First-principles data

DFT (r2SCAN) run on Ga(SO4)F (C2/c) finished: bulk over shear modulus = 1.51, longitudinal sound speed = 6.20 km/s, transverse sound speed = 3.67 km/s, mean sound speed = 4.07 km/s, Debye temperature = 541 K, minimum lattice thermal conductivity = 1.5 W/(m K)
vdW-DF2 run on CuPdLa2 (Amm2), (010) surface plane, 3.9 Å film finished: work function = 3.05 eV
HISS run on NiSrTeO6 (P312), (11-20) surface plane, 5.0 Å film finished: largest spin moment on one atom = 0.886 μB
DFT (r2SCAN) run on TmKS2 (R-3m) finished: electron Frohlich coupling = 2.00, electron polaron binding = 74 meV, electron polaron mass = 0.84 m_e, hole Frohlich coupling = 2.32, hole polaron binding = 86 meV, hole polaron mass = 1.4 m_e
DFT (r2SCAN) run on PbTi2SnO6 (Amm2) finished: volume = 13.4 Å³/atom
r2SCAN+rVV10 run on C26H46Si2 (P-1) finished: bulk modulus = 11 GPa
PET-MAD-S 1.6 (machine-learned potential) run on GaInLa (P3m1) finished: volume = 26.1 Å³/atom
r2SCAN+rVV10 run on hörnesite (Mg3(AsO4)2·8H2O) finished: electron mass within layers = 0.48 m_e, electron density of states mass = 0.49 m_e, effective density of conduction states at 300 K = 8.5e+18 per cm³, distance to the next conduction band = 1.71 eV, hole mass = 22 m_e, hole mass within layers = 18 m_e
r2SCAN with HSE06 band edges run on SrGa2Ge2O8 (P21/c), Ga on Sr's site, in the growth that favours it most finished: formation energy with Fermi level in mid gap = 3.00 eV
DFT (r2SCAN) run on Ni3Co3Ti2 (Pmmm) finished: nearest neighbours (Co–Co) = 2.51 Å, nearest neighbours (Ti–Ni) = 2.51 Å, nearest neighbours (Ni–Ni) = 2.52 Å
r2SCAN+rVV10 run on Tl2TeS8 (P-1) finished: calculated least direct gap = 1.49 eV, calculated band gap with spin-orbit coupling = 1.30 eV
PET-OMAD-S (machine-learned potential) run on Ga3AgAs2Se2 (P-4m2) finished: elastic constant C44 = 34.41 GPa, Poisson's ratio (Hill average) = 0.301, longitudinal speed of sound in a polycrystal = 4.211 km/s, transverse speed of sound in a polycrystal = 2.245 km/s, elastic Debye temperature = 260.6 K
DFT (r2SCAN) run on V7Ge (I4/mmm) finished: net magnetic moment = 0.00 μB/atom
hybrid DFT (HSE06) run on SnIn5Au3, thin film exposing the (010) face, about 14 Å thick ({110} on the underlying cubic axes) finished: density of states within about 0.2 eV of the Fermi level = 0.356 states/eV per atom
DFT (r2SCAN) run on Bi4Rh4Nb3Li (I-42m) finished: field gradient Vzz (Li) = 0.027 ×10²¹ V/m², field gradient's asymmetry (Li) = 0.00, quadrupole coupling size (Li) = 0.026 MHz, highest NQR line (Li) = 0.013 MHz, field gradient Vzz (Rh) = -3.85 ×10²¹ V/m², field gradient's asymmetry (Rh) = 0.10
r2SCANh run on Zr3GeO8 (I-42m) finished: calculated least direct gap = 5.72 eV, density = 6.02 g/cm³, energy above competing phases = 3 meV/atom
DFT (r2SCAN) run on iron monoarsenide (P63/mmc) finished: largest atomic moment = 2.54 μB, magnetisation = 0.00 T, size of the spin polarisation at Fermi level = 0.00 %, lead of parallel spins over the best other order = -57 meV per magnetic atom; vs lab value: FeAs (MnP type): ordered moment = 0.5 μB (for Fe, helical magnetic structure)
DFT (r2SCAN) run on Cu2PrBa2TlO7 (P4/mmm) finished: sizes of spin moments without 4f moments (with spin-orbit coupling, Cu) = 0.49 μB
DFT (r2SCAN) run on SnTiHfO6 (P42nm) finished: vibrational free energy (50 K) = 69 meV/atom, vibrational free energy (100 K) = 67 meV/atom, vibrational free energy (200 K) = 59 meV/atom, vibrational free energy (298 K) = 44 meV/atom, vibrational free energy (600 K) = -38 meV/atom, vibrational free energy (1000 K) = -203 meV/atom
HSE06 + SOC run on AlZnON (Pca21), negative charge carriers (e⁻) finished: highest power factor over relaxation time (300 K) = 2.3 ×10¹⁰ W/(m K² s), highest power factor over relaxation time (600 K) = 6.3 ×10¹⁰ W/(m K² s), highest power factor over relaxation time (900 K) = 11 ×10¹⁰ W/(m K² s)
DFT (r2SCAN) run on In2AuBaSi (I4mm) finished: field gradient Vzz (Ba) = 7.56 ×10²¹ V/m², field gradient's asymmetry (Ba) = 0.00, quadrupole coupling size (Ba) = 43.1 MHz, highest NQR line (Ba) = 21.6 MHz, field gradient Vzz (In) = -8.91 ×10²¹ V/m², field gradient's asymmetry (In) = 0.92
sX-LDA run on Ca2TlKBr6 (R3), on the lattice of KTlPb2Br6 finished: calculated smallest direct gap = 4.772 eV, median energy of the optical transitions = 8.236 eV
DFT (r2SCAN) run on CdMgP4 (F222) finished: density = 3.28 g/cm³, energy above competing phases = 42 meV/atom, cohesive energy = 3.05 eV/atom
DFT (r2SCAN) run on SnInPd2 (Pmmn) finished: interband ε2 (0.5 eV) = 54, interband ε2 (0.75 eV) = 36, interband ε2 (1 eV) = 26, interband ε2 (1.25 eV) = 13, interband ε2 (1.5 eV) = 8.1, interband ε2 (2 eV) = 5.5
DFT (r2SCAN) run on BaBi6O20P4 (P-1), (001) surface plane, top layer Bi, then O, from the bulk band edges finished: surface electron affinity = 2.05 eV
r2SCAN + SOC run on Sn4Li5Na (R3m) (remark: The undoped crystal's own electrons and holes change the coefficient by 10 μV/K or more up to 10²¹ per cm³ at 300 K, up to 10²¹ at 600 K and up to 10²¹ at 900 K, and the second set's often at heavier doping and lower temperature too. Those values, of which some even have their sign reversed, hang on the overlap, and on giving electrons and holes the same relaxation time. r2SCAN can close a real gap. HSE06 gives these bands no gap) finished: undoped Seebeck coefficient (300 K) = -11 μV/K, undoped Seebeck coefficient (600 K) = -20 μV/K, undoped Seebeck coefficient (900 K) = -25 μV/K
r2SCAN + SOC run on Ti2MnSbO8 (Cmmm) finished: orbital moments (spins along [0.03 1 0], Mn) = -0.026 μB
r2SCAN with HSE06 band edges run on CaGa2O4 (P21/c), Ga vacancy, site 4e at 0.3 0.1 0.89 (remark: further charges may be stable) finished: emission width at 300 K (hole capture at charge -3) = 0.58 eV
DFT (r2SCAN) run on Ga2BAs3 (I-4m2), +3% biaxial strain in the (001) plane finished: strain normal to the (001) plane = -2.148 %
DFT (r2SCAN) run on MgMnRh2 (Fm-3m) finished: elastic constant (C11) = 224 GPa, elastic constant (C12) = 117 GPa, elastic constant (C44) = 103 GPa
hybrid DFT (HSE06) run on Zn5CdSe3S3 (P1) finished: volume = 22.4 Å³/atom
r2SCAN+rVV10 run on Ag2BaGeSe2S2 (C2) finished: electron mass (at 3° from the normal to the bc plane) = 0.30 m_e, electron mass (across that direction) = 0.18 m_e